Calculated properties

Within DFT (r2SCAN), Li₃Fe₂O₅ (C2/m, no. 12) is found to have a unit-cell volume of 346.8 Å³ and a number of atoms in the cell of 40.
Within DFT (r2SCAN), Sr₂Ag₇Sn (P4̄m2, no. 115) is found to have a cell volume V of 237.4 Å³ and a number of atoms in the cell of 10.
InGa₂As₃ (Imm2, no. 44) was studied in MACE-MPA-0 (machine-learned potential), where its unit cell volume equals 308.1 Å³ and its number of formula units Z equals 2.
Within DFT (r2SCAN), Pt₈In₂Si (P4/mmm, no. 123) is found to have a unit cell volume of 176.0 Å³ and a number of formula units Z of 1.
Within DFT-LDA, MgPb₃O₄ (I4mm, no. 107) is found to have a unit cell volume of 288.0 Å³ and a number of formula units Z of 2.
Sn2SeS (Pmc21) was studied in optB86b-vdW, where its unit cell volume (8 atoms) equals 206.6 Å³ and its volume per atom equals 25.83 Å³.
Within r²SCAN+rVV10, ZnMnGa4Se8 (P-4) is found to have a unit cell volume of 338.1 Å³ and a number of formula units Z of 1.
α-cristobalite GeO2 (P41212) was studied in DFT (PBEsol), where its conventional cell volume (12 atoms) equals 178.5 Å³.